orthorhombic RuNiMoW (space group Pmmm)
functional: r2SCAN
hyperbolic bandwidth: 0.00 eV
mean ε2 over 800–2500 nm (interband only, no Drude term): 57